Simulation summary

BaCO3 (space group Pmmn) by the RPA on two polymorphs → change in the energy above the starting phase on going from DFT to RPA 0.0 meV atom⁻¹, E_RPA − E_RPA(start) 0.0 meV atom⁻¹